When cubic perovskite SrZrO₃ is calculated with r2SCAN+rVV10, the cell volume V is 70.80 Å³ and the number of atoms in the cell is 5.
We ran PET-OMAD-S (machine-learned potential) on RhSn4 in Ccce and found that its unit cell volume is 452.5 Å³ and its number of atoms in the cell is 20.
We ran SevenNet-l3i5 (machine-learned potential) on tetragonal Au₂AlBSe₄ in I-4, #82 and found that its volume of the conventional unit cell (Z = 2) is 358.4 Å³.
We ran r²SCAN on tetragonal La₂Pd₂Ga in P4/mbm, #127 and found that its cell volume is 237.2 Å³ and its number of atoms in the cell is 10.